Simulation summary

Q: What does PBE+U give for trigonal CaCuMnF6 (P-31c, trigonal)?
A: The unit cell volume is 250.6 Å³ and the number of formula units Z is 2.